Calculated properties

Calculations on NaZnCoH6 (P312) with DFT (PBEsol) yield a volume of the conventional unit cell of 81.10 Å³ and a number of formula units Z of 1.